DFT results

When Ba2Pd6SnAs (R-3m) is calculated with r2SCAN, the plasma frequency is 3.01 eV, the rms Fermi velocity ⟨v_F²⟩^(1/2) is 4.36 ×10⁵ m/s, the product of electrical resistivity ρ and carrier mean free path λ is 25.5 ×10⁻¹⁶ Ω m², the minimum plasma energy ħω_p is 2.37 eV, the max. plasma freq. is 3.28 eV and the product of bulk resistivity and mean free path (ρ0λ) along the optimal axis is 22.4 ×10⁻¹⁶ Ω m².